First-principles data

When InNbO4 (indium orthoniobate) (space group C2/m) is calculated with derived from HSE06, and from the study of self-trapping (r2SCAN, with the carrier's self-interaction removed), with any spin-orbit correction, the calculated bandgap with any SOC correction, minus the depth of the hole polaron level is 3.29 eV. We ran derived from HSE06, and from the study of self-trapping (r2SCAN, with the carrier's self-interaction removed), with any spin-orbit correction on LiTeOF5 (lithium pentafluorooxotellurate(VI)) (space group P1) and found that its calculated bandgap with any SOC correction, minus the depth of the hole polaron level is 1.67 eV. When Ca5Ga6O14 (space group Cmc21) is calculated with derived from HSE06, and from the study of self-trapping (r2SCAN, with the carrier's self-interaction removed), with any spin-orbit correction, the calculated bandgap with any SOC correction, minus the depth of the hole polaron level is 2.39 eV. We ran derived from HSE06, and from the study of self-trapping (r2SCAN, with the carrier's self-interaction removed), with any spin-orbit correction on Ca2BiTaO6 (space group R3) and found that its calculated bandgap with any SOC correction, minus the depth of the hole polaron level is 2.86 eV.